HSEsol predicts that NiWO4 [P2/c] (remark: the highest of several in any direction) has a Γ-point LO phonon wavenumber of 932 cm-1.